DFT results

1. β-vanadia, missing vanadium atom, site 2e at 0.74 0.25 0.22: r²SCAN+rVV10 with HSE06 band edges (0/-) thermodynamic transition level above the valence band edge 1.34 eV, (0/-) thermodynamic transition level below the conduction band edge 1.55 eV, (-/5-) thermodynamic transition level above the valence band edge 2.39 eV, (-/5-) thermodynamic transition level below the conduction band edge 0.50 eV
2. perovskite potassium magnesium trifluoride, O-on-F substitution: HSE06 hybrid DFT (+/0) thermodynamic transition level above the valence band edge 1.56 eV, (+/0) thermodynamic transition level below the conduction band edge 8.05 eV, (0/-) thermodynamic transition level above the valence band edge 5.02 eV, (0/-) thermodynamic transition level below the conduction band edge 4.59 eV
3. hexagonal perovskite Ta4Ba5O15, missing Ba atom, site 1a at 0 0 0: HSE06 hybrid DFT (-/2-) thermodynamic transition level above the valence band edge 0.73 eV, (-/2-) thermodynamic transition level below the conduction band edge 3.80 eV
4. Aurivillius-phase calcium bismuth tantalate in Cmc21, no. 36, Bi-on-Ca antisite defect: HSE06 hybrid DFT (remark: further charges may be stable) (+/0) thermodynamic transition level above the valence band edge 4.25 eV, (+/0) thermodynamic transition level below the conduction band edge 0.00 eV
5. Ba2Ga6O11 in Pnnm, Cl on O's site, site 4g at 0.06 0.3 0: r²SCAN with HSE06 band edges (remark: further charges may be stable) (+/-) thermodynamic transition level above the valence band edge 3.97 eV, (+/-) thermodynamic transition level below the conduction band edge 0.57 eV
6. C10H10Na2O8S2 in P21/c, no. 14, N-on-O substitution, site 4e at 0.18 0.61 0.84: HSE06 hybrid DFT (+/0) thermodynamic transition level above the valence band edge 0.81 eV, (+/0) thermodynamic transition level below the conduction band edge 2.93 eV, (0/-) thermodynamic transition level above the valence band edge 2.40 eV, (0/-) thermodynamic transition level below the conduction band edge 1.34 eV
7. VBa2N3 in Cmce, no. 64, Er-on-Ba substitution, site 8f at 0 0.14 0.58: r²SCAN with HSE06 band edges (remark: further charges may be stable; 4f levels left out) (+/0) thermodynamic transition level above the valence band edge 2.38 eV, (+/0) thermodynamic transition level below the conduction band edge 0.02 eV
8. ScKO2 in R-3m, no. 166, missing O atom: DD-RSH-CAM (remark: further charges may be stable) (2+/+) thermodynamic transition level above the valence band edge 3.76 eV, (2+/+) thermodynamic transition level below the conduction band edge 3.38 eV, (+/0) thermodynamic transition level above the valence band edge 5.23 eV, (+/0) thermodynamic transition level below the conduction band edge 1.91 eV
9. GaCdSbS in R3m, no. 160, missing Cd atom: r²SCAN+rVV10 with HSE06 band edges (0/-) thermodynamic transition level above the valence band edge 0.03 eV, (0/-) thermodynamic transition level below the conduction band edge 0.88 eV, (-/2-) thermodynamic transition level above the valence band edge 0.12 eV, (-/2-) thermodynamic transition level below the conduction band edge 0.79 eV
10. BaSi6ON8 in Imm2, C on O's site: r²SCAN with HSE06 band edges (-/2-) thermodynamic transition level above the valence band edge 3.59 eV, (-/2-) thermodynamic transition level below the conduction band edge 2.04 eV
11. rock-salt lithium hydride, Mg-on-Li substitution: r²SCAN with HSE06 band edges (remark: further charges may be stable) (+/0) thermodynamic transition level above the valence band edge 3.95 eV, (+/0) thermodynamic transition level below the conduction band edge 0.02 eV
12. RhBiSe in P213, no. 198, interstitial H: r²SCAN with HSE06 band edges (+/0) thermodynamic transition level above the valence band edge 0.68 eV, (+/0) thermodynamic transition level below the conduction band edge 0.02 eV